r2SCAN meta-GGA predicts that GaSrN (P4/nmm, No. 129) has a density of states within about 0.2 eV of the Fermi level of 0.164 states/eV per atom.
r2SCAN meta-GGA predicts that SrSnS2O8 (P-3, No. 147) has a theoretical least direct gap with spin-orbit coupling of 4.05 eV.
r²SCAN + spin-orbit coupling gives Na2CsSb (Pmmn, No. 59) a valence spin splitting of 0.00 meV, a valence spin splitting coefficient α of 0.00 eV Å, a conduction spin splitting of 0.00 meV and a conduction spin splitting coefficient α of 0.00 eV Å.
HSE06 hybrid DFT gives titanium replacing tantalum in trirutile zinc tantalate a transition level above valence band (+1/-1) of 0.83 eV, a transition level below conduction band (+1/-1) of 3.64 eV, a transition level above valence band (-1/-2) of 3.70 eV and a transition level below conduction band (-1/-2) of 0.77 eV.
r2SCAN meta-GGA gives BaSr2(BO3)2 (C2/m) a gap slope with pressure of 102 meV/GPa, a theoretical gap slope with log volume of -4.11 eV, a theoretical least direct gap slope with log volume of -4.11 eV and a hydrostatic bulk modulus of 40.4 GPa.
r²SCAN+rVV10 gives InCs2As (Amm2, No. 38) a band centre from the valence band top (filled shells, As 4s) of -9.83 eV, an electrons per atom (filled shells, As 4p) of 4.1 and a band centre from the valence band top (filled shells, As 4p) of -1.51 eV.
DFT (PBEsol) gives VTiSiC3 (P3m1) (+1.2% shear strain between [11-20] and [1-100]) a density of states within about 0.2 eV of the Fermi level of 0.430 states/eV per atom, an energy relative to the unstrained cell of 0.512 meV/atom and a shear stress of 1.211 GPa.
r²SCAN+rVV10 predicts that ThSnN (P4/nmm) has a highest plasma frequency of any direction of 5.40 eV and a difference between the highest and the lowest plasma frequency of 3.67 eV.
r²SCAN + spin-orbit coupling gives Ag4CdGe2S7 (Cc) (remark: The undoped crystal's own electrons and holes change the coefficient by 10 μV/K or more up to 10¹⁸ per cm³ at 900 K, and the second set's often at heavier doping and lower temperature too. Those values hang on the gap, and on giving electrons and holes the same relaxation time. r2SCAN usually makes a gap too narrow. HSE06 gives these bands a gap of 1.85 eV) a undoped Seebeck coefficient with scattering by density of states (900 K) of -592 μV/K.
r2SCAN meta-GGA gives RhCo2V (P4/mmm, No. 123) a log moment slope with log volume of 1.76 and a hydrostatic bulk modulus of 205 GPa.
LAK predicts that Ag2SrP2 (I4/mmm, No. 139) (on the lattice of SrPd2P2) has a density of states within about 0.2 eV of the Fermi level of 0.116 states/eV per atom.
r²SCAN+rVV10 gives CuGe2Te4 (P-42m) a field gradient Vzz (Cu) of -0.68 ×10²¹ V/m², a field gradient's asymmetry (Cu) of 0.00, a quadrupole coupling size (Cu) of 3.62 MHz, a highest NQR line (Cu) of 1.81 MHz, a field gradient Vzz (Ge) of -0.56 ×10²¹ V/m² and a field gradient's asymmetry (Ge) of 0.30.